DFT (r2SCAN) predicts that tetragonal Ti<sub>2</sub>Co<sub>2</sub>Zn (P4/mbm) has a mean interband ε2 from 800 to 2500 nm of 38.

DFT (r2SCAN) predicts that monoclinic SrPd<sub>3</sub>P (Cm) has a mean interband ε2 from 800 to 2500 nm of 23.

DFT (r2SCAN) gives tetragonal Cu<sub>4</sub>Au<sub>3</sub> (I4/mmm) a mean interband ε2 from 800 to 2500 nm of 18.

DFT (r2SCAN) predicts that orthorhombic Pd<sub>8</sub>InGe<sub>2</sub> (Immm) has a mean interband ε2 from 800 to 2500 nm of 38.